Calculated properties

compound	symmetry	case	functional	remark	result
AlAuTa	I4mm	-	r²SCAN	-	V_zz(Ta) 15.4 ×10²¹ V/m²; quadrupole asymmetry parameter for tantalum 0.00; Ta quadrupolar coupling constant C_Q (absolute value) 1181 MHz; highest pure quadrupole resonance frequency of tantalum 253 MHz; V_zz(Al) -1.00 ×10²¹ V/m²; quadrupole asymmetry parameter for aluminum 0.00
TiNb2Fe4Al	P4/mmm	double counting: fixed, bands: pbesol, kelvin: 600	PBEsol+DMFT at 600 K with a fixed double counting, paramagnetic	-	band gap of the paramagnetic state from DMFT 0.0 eV; m*/m_band (DMFT) 1.55; Sommerfeld parameter γ per f.u. in dynamical mean-field theory (DMFT) 23.4 mJ/(mol K²); largest dynamically screened local magnetic moment along a single axis in the paramagnetic phase (DMFT) 0.35 μB; largest instantaneous local magnetic moment along one axis from DMFT 1.71 μB
Y5In3Al	P63/mcm	-	r²SCAN	-	V/N 27.2 Å^3/atom
Lu₂OsReRu₈Sn₅Ta₃ (211)	P1	-	r²SCAN	-	E_surf 2.24 J m-2
Zn3In2Se6	R3	Se on Zn's site	HSE06	further charges may be stable	(2+/+) CTL above the VBM 0.09 eV; (2+/+) CTL below the CBM 1.79 eV; (+/0) CTL above the VBM 0.38 eV; (+/0) CTL below the CBM 1.51 eV; (0/2-) CTL above the VBM 1.62 eV; (0/2-) CTL below the CBM 0.27 eV
HfLaO₆Sb	P312	-	strained cells' stresses (r2SCAN)	-	longitudinal modulus C_L as entered in AMSET 217 GPa
La2IrZn	Amm2	-	r²SCAN	-	ω_p 3.59 eV; root-mean-square Fermi velocity 4.32 ×10⁵ m/s; interconnect figure of merit ρλ 17.4 ×10⁻¹⁶ Ω m²; lowest free-carrier plasma energy 3.14 eV; highest plasma frequency ω_p in any direction 3.84 eV; product of bulk resistivity and mean free path (ρ_0λ) along the optimal axis 15.5 ×10⁻¹⁶ Ω m²
N₂OSrW	P1	O vacancy defect (Vac_{O}), 1a site (0.49, 0.0, 0.04), in equilibrium with the host's decomposition products	r2SCAN with HSE06 band edges	further charges may be stable	E_f(q = +2, E_F = E_VBM) -2.22 eV; E_f(q = +1, E_F = E_VBM) -0.93 eV; E_f(q = 0, E_F = E_VBM) 0.15 eV
YNi4Rh	Cmmm	-	r²SCAN	-	Curie point T_c 258 K; MFA critical temperature T_c 371 K; Θ_CW 369 K; energy width of the spin-wave spectrum 666 meV
C₄H₈N₂O₄	C2/m	applied [100]–[010] shear of +3.6%	LDA	doubtful	hole effective mass m_h* harmonically averaged over directions 5.567 m0
NiPb₄	P3₁21	with the lattice vectors of NiSn₄	r²SCAN	-	⟨d_NN⟩ 2.701 Å; avg. 1NN shell distance (Pb site) 2.964 Å
Ba₂S₅Sc₂	Ima2	-	PBEsol	-	electron effective mass 0.39 m0
C₁₀H₁₄AgNO₆S	P2₁	-	r2SCAN+rVV10	-	V_zz(Ag) 15.7 ×10²¹ V/m²; quadrupole asymmetry parameter for silver 0.90; V_zz(N) -6.89 ×10²¹ V/m²; quadrupole asymmetry parameter for nitrogen 0.38; N quadrupolar coupling constant C_Q (absolute value) 3.40 MHz; highest pure quadrupole resonance frequency of nitrogen 2.88 MHz
O₅S₂Sm₂Ti₂	I4/mmm	-	r²SCAN	-	bulk elastic modulus 140 GPa
Ce(SO4)2·4H2O	Fddd	holes	r2SCAN + SOC	The undoped crystal's own electrons and holes change the coefficient by 10 μV/K or more up to 10¹⁸ per cm³ at 900 K, and the second set's often at heavier doping and lower temperature too. Those values hang on the gap, and on giving electrons and holes the same relaxation time. r2SCAN usually makes a gap too narrow. HSE06 gives these bands a gap of 2.56 eV; The holes are so heavy that they may hop rather than move in bands, which the calculation assumes	S (300 K, doping 1e+18 cm⁻³) 768 μV/K; S (300 K, doping 1e+19 cm⁻³) 570 μV/K; S (300 K, doping 1e+20 cm⁻³) 371 μV/K; S (300 K, doping 1e+21 cm⁻³) 171 μV/K
ReF₅ (rhenium(V) fluoride)	C2/c	-	r2SCAN+rVV10	-	hole mass m_h at 2 degrees from [10−1] 7.5 m0; hole mass m_h at 16 degrees from [101] 16 m0; hole effective mass along b 34 m0